{"formula": "CdO₆SYb₂", "sg": "#2", "xc": "r2SCAN", "density of states at the Fermi energy [per eV per atom]": 0.88}
{"formula": "BaSn₆Sr₂", "sg": "#191", "xc": "r2SCAN", "density of states at the Fermi energy [per eV per atom]": 0.42}
{"formula": "LaAg2In3", "sg": "Immm", "xc": "r2SCAN", "density of states at the Fermi energy [per eV per atom]": 0.43}
{"formula": "ZrIr5", "sg": "Cmmm", "xc": "r2SCAN", "density of states at the Fermi energy [per eV per atom]": 0.87}